Simulation summary

## PbZnS₂ [R3̄m]
MACE-MPA-0 (machine-learned potential) results
unit cell volume (hexagonal axes, 12 atoms): 255.6 Å³

## KNbO₃ [Pm3̄m]
PBEsol results
conventional cell volume: 63.02 Å³
number of formula units Z: 1
volume per atom: 12.60 Å³

## Mg₆Ga₃Si₂Ge [C2]
BEEF-vdW results
volume of the conventional unit cell (Z = 2): 476.8 Å³
volume per atom: 19.87 Å³

## Ba₂B₁₀O₁₇ [P1̄]
BLYP results
remark: it relaxed far from the starting structure
unit cell volume (Z = 2): 674.5 Å³
volume per atom: 11.63 Å³